Computed values

Within r²SCAN, InP(100) in P42/mnm, #136 is found to have a r2SCAN molecular adsorption energy of CH4 of -0.08 eV.

The (0001) surface of Y2AgZn16 in R3m was studied in r²SCAN, where its r2SCAN molecular adsorption energy of CH4 equals -0.21 eV.